Simulation summary

| Crystal | Space group | Case | Functional | Remark | Result |
|---|---|---|---|---|---|
| Li$_2$BaCu$_2$P$_2$ | No. 166 | - | r2SCAN meta-GGA | - | hyperbolic bandwidth 0.08 eV; mean interband ε″ (800–2500 nm) 1.9 |
| EuZnSbF | P4/nmm | - | r2SCAN meta-GGA | - | formation energy relative to the convex hull 0.0 meV/atom; crystal binding energy relative to isolated atoms 3.69 eV per atom; theoretical density 6.99 g/cm³; ΔH$_f$ (incl. SOC) -1.916 eV per atom |
| SmAsO4 | I41/a | - | r2SCAN meta-GGA | 4f levels left out | formation energy relative to the convex hull 0.0 meV/atom; theoretical density 6.52 g/cm³ |
| Mg$_3$B$_2$N$_4$ | No. 14 | - | r2SCAN meta-GGA | - | magnetic moment per atom 0.00 μ_B/atom |
| post-titanite CaGe$_2$O$_5$ | - | antisite Ca on the Ge sublattice, site multiplicity 4, Wyckoff letter h, frac. coords 0.11 0.65 0.5 | r2SCAN with HSE06 band edges | further charges may be stable | full width at half maximum of the emission band at room temperature for electron capture at charge -1 0.73 eV |
| ZnO | - | F substituting for O adjacent to an O vacancy | r2SCAN meta-GGA | - | relative energy of the most stable configuration found at 4.56 Å separation (q = +3, closest pair set to zero) -0.23 eV |
| double perovskite Nd$_2$MgTiO$_6$ | - | - | r2SCAN meta-GGA | 4f moments left out | magnetic moment per atom 0.00 μ_B/atom |
| PtSnTe | No. 29 | - | HSEsol | - | calculated direct gap E$_g$,dir 0.372 eV |
| CeGa | Cmcm | +1% biaxial strain in the (001) plane | rMS-RPBEl | - | mean density of states in a window of roughly ±0.2 eV centred on E$_F$ 1.898 states/eV per atom; Fermi velocity averaged over the Fermi surface 1.040 10⁵ m/s; spin polarization near E$_F$ 71.12 %; largest atomic spin magnetic moment 0.817 μ_B |
| LaScAg | No. 129 | - | r2SCAN meta-GGA | - | reflectance (λ = 450 nm) 48 %; reflectance (λ = 550 nm) 61 %; reflectance (λ = 633 nm) 61 %; reflectance (λ = 650 nm) 61 % |
| BaBiAlO4 | P21/m | - | HSE06 hybrid DFT | - | ε$_∞$ 3.41; refractive index 1.85; birefringence 0.027; reflectance in the transparent region below the gap 0.088; electronic part of the polarisability (α$_{el}$) 13.0 Å³ per formula unit |
| Co2SbTe2 | P63/mmc | - | r2SCAN+rVV10 | - | calculated band gap 0.00 eV |
| RhPdNi2Si2 | P4mm | - | BEEF-vdW | - | mean density of states in a window of roughly ±0.2 eV centred on E$_F$ 0.349 states/eV per atom |
| TaNbSi | Fmmm | Mo substituting for Ta, 1 in 12 | rMS-RPBEl | doubtful: it includes the strain energy of another functional's geometry | substitutional energy 0.40 eV |
| YZn$_4$Ga$_2$ | No. 65 | - | r2SCAN meta-GGA | - | bulk modulus B$_0$ 86 GPa |
| Zr$_2$MoO$_7$ | No. 4 | - | r2SCAN+rVV10 | - | magnetic moment per atom 0.00 μ_B/atom |
| TaNb$_2$Ru$_5$ | No. 55 | - | r2SCAN meta-GGA | - | calculated band gap 0.00 eV |
| HfTi$_5$In$_6$ | No. 71 | neutral In vacancy (next to 2 Hf, 4 In and 6 Ti), periodic cell with 36 atoms | DFT (PBEsol) | - | mean density of states in a window of roughly ±0.4 eV centred on E$_F$ 0.907 states/eV per atom |
| TaNb$_6$Ge | No. 166 | - | r2SCAN meta-GGA | - | ratio of absorption cross-section to particle volume for a small sphere suspended in water at wavelengths of 400 to 700 nm 13 μm²/μm³; ratio of absorption cross-section to particle volume for a small sphere suspended in water at wavelengths of 700 to 1350 nm 3.3 μm²/μm³ |
| Li$_3$ClF$_2$ | No. 71 | - | HSE06 hybrid DFT | - | calculated band gap 8.16 eV |
| RbFeNbS3 | P21/m | - | r2SCAN meta-GGA | - | nearest-neighbour bond length d(Fe–S) 2.27 angstrom; nearest-neighbour bond length d(Nb–S) 2.47 angstrom; nearest-neighbour bond length d(Rb–S) 3.25 angstrom |
| MgHe$_2$TiF$_6$ | No. 225 | - | r2SCAN+D3(BJ) | - | min. optical phonon freq. at Γ (imag. as negative) 67.34 1/cm; average electronic part of the relative permittivity 2.185; polarization-averaged long-wavelength refractive index 1.478; birefringence Δn (n$_e$ − n$_o$) 0.000 |
| C$_{20}$H$_{24}$N$_2$O$_{14}$Rb$_2$ | No. 2 | (1-11)-oriented surface, terminated by H (out of HO$_2$), with O (out of HO), a half layer of H, HO, H (out of HO), 2 O (out of HO$_2$) and H beneath | r2SCAN+rVV10 | - | γ$_{surf}$ 0.24 J m⁻² |
| Cd$_5$OS$_4$ | No. 119 | - | diffusion Monte Carlo on cohesion (with LDA's fixed nodes) | - | DMC cohesive energy 2.80 eV per atom |